First-principles data

When cubic KTcO3 (Pm-3m) is calculated with DFT-PBEsol, the magnetic moment is 0.00 μB/formula unit. When cerussite (lead carbonate) (Pnma) is calculated with DFT-r2SCAN, the total spin moment is 0.00 μB per formula unit.